crystal; space group; method; result
K₂CN₂ (potassium cyanamide); C2/m; r2SCAN+rVV10; net moment 0.00 μB/formula unit
Ti8WGa2; C2/m; r²SCAN; total spin moment 0.00 μB/formula unit